Cu2RuSc3 (Cmmm); r²SCAN; absorption cross section per unit volume of a small sphere in water from 400 to 700 nm: 20 μm²/μm³; absorption cross section per unit volume of a small sphere in water from 700 to 1350 nm: 8.8 μm²/μm³
ZnIrSc4 (F-43m); r²SCAN; absorption cross section per unit volume of a small sphere in water from 400 to 700 nm: 17 μm²/μm³; absorption cross section per unit volume of a small sphere in water from 700 to 1350 nm: 5.5 μm²/μm³
Cu3Mg2 (Cmce); r²SCAN; absorption cross section per unit volume of a small sphere in water from 400 to 700 nm: 21 μm²/μm³; absorption cross section per unit volume of a small sphere in water from 700 to 1350 nm: 1.8 μm²/μm³
HoNiB4 (I4/mmm); r²SCAN; absorption cross section per unit volume of a small sphere in water from 400 to 700 nm: 18 μm²/μm³; absorption cross section per unit volume of a small sphere in water from 700 to 1350 nm: 6.2 μm²/μm³
AgCuRhMg (F-43m); r²SCAN; absorption cross section per unit volume of a small sphere in water from 400 to 700 nm: 20 μm²/μm³; absorption cross section per unit volume of a small sphere in water from 700 to 1350 nm: 5.4 μm²/μm³
Mo4W5 (C2/m); r²SCAN; absorption cross section per unit volume of a small sphere in water from 400 to 700 nm: 9.5 μm²/μm³; absorption cross section per unit volume of a small sphere in water from 700 to 1350 nm: 5.2 μm²/μm³
AlAuTi2 (P4/mmm); r²SCAN; absorption cross section per unit volume of a small sphere in water from 400 to 700 nm: 18 μm²/μm³; absorption cross section per unit volume of a small sphere in water from 700 to 1350 nm: 6.5 μm²/μm³
ZrCu6Si2 (P4/mmm); r²SCAN; absorption cross section per unit volume of a small sphere in water from 400 to 700 nm: 17 μm²/μm³; absorption cross section per unit volume of a small sphere in water from 700 to 1350 nm: 4.6 μm²/μm³